DFT results

CsLa2CuSe6 (C2/m) was studied in r2SCAN+rVV10, where its magnetic moment equals 0.00 μB/formula unit.